Computed values

With Stillinger-Weber (force field), we obtain for Zn₃CdTeSe₃ (R3m, no. 160) a unit cell volume (hexagonal axes) of 609.9 Å³, a number of formula units Z of 3 and a volume per atom of 25.41 Å³.
Calculations on Sc₂O (P-3m1, no. 164) with AM05 yield a unit cell volume of 45.84 Å³, a number of formula units Z of 1 and a volume per atom of 15.28 Å³.
Calculations on CoPS (Pca21) with r²SCAN yield a unit cell volume (Z = 4) of 157.8 Å³.
Calculations on K4Pt2SeS3 (C2) with r²SCAN yield a unit cell volume of 498.1 Å³ and a number of formula units Z of 2.
With PET-MAD-S 1.6 (machine-learned potential), we obtain for BaHfSe₃ (Cmcm, no. 63) a unit cell volume of 589.1 Å³ and a number of atoms in the cell of 20.
With r²SCAN, we obtain for TaZrCN (Pmm2, no. 25) a unit cell volume (Z = 2) of 92.54 Å³ and a volume per atom of 11.57 Å³.
Calculations on Na₇As (P4/mmm, no. 123) with r²SCAN yield a unit cell volume of 237.8 Å³ and a number of atoms in the cell of 8.
Calculations on Heusler MnCo₂Ge with PBEsol yield a unit cell volume of 180.6 Å³ and a number of atoms in the cell of 16.
With r²SCAN, we obtain for CaAl2C2 (P-3m1) a unit cell volume (5 atoms) of 64.81 Å³ and a volume per atom of 12.96 Å³.
With revPBE+D3, we obtain for orthorhombic InVO₄ a unit cell volume (24 atoms) of 329.0 Å³.
With PET-MAD-S 1.6 (machine-learned potential), we obtain for Ti2GaN (P63/mmc) a unit cell volume of 103.6 Å³ and a number of formula units Z of 2.
Calculations on CuCo₄Ni₃ (P-4m2, no. 115) with MACE-MPA-0 (machine-learned potential) yield a unit cell volume (8 atoms) of 88.80 Å³.
With r²SCAN+U, we obtain for Fr₂NaCeI₆ (Fm-3m, no. 225) a unit cell volume (Z = 4) of 1951 Å³ and a volume per atom of 48.78 Å³.
Calculations on Au₂TiSe₃ (Imm2, no. 44) with MS2 yield a unit cell volume (Z = 2) of 283.7 Å³.
Calculations on cubic HfO₂ (Fm-3m, no. 225) with MACE-MPA-0 (machine-learned potential) yield a unit cell volume (Z = 4) of 130.5 Å³ and a volume per atom of 10.88 Å³.
With PBE, we obtain for ScTaAlC (P6₃mc, no. 186) a unit cell volume (Z = 2) of 125.4 Å³.